Calculated properties

At the r2SCAN level, Nb3SiO6F6 in Im-3m (remark: the magnetic order is undecided) shows a magnetic moment of 0.0 μB per atom.

At the r2SCAN+rVV10 shifted to the HSE06 gap level, C11H10CdN2O5 in P-1, triclinic shows an index of refraction at 589 nm along a principal axis tilted 49° from b of 1.54, a refractive index for 589 nm light polarised at an angle of 44° to the a-axis of 1.90 and an index of refraction at 589 nm for light polarized 13° from the c-axis of 1.93.

At the r2SCAN level, BaBe2(BO3)F3 in P63 shows a d_NN(B–O) of 1.37 Å, a d_NN(Be–F) of 1.54 Å, a d_NN(B–F) of 2.54 Å and a d_NN(Ba–F) of 2.60 Å.

According to r2SCAN, Zr4BN in I-4m2, tetragonal has a mean atomic volume of 18 Å3/atom.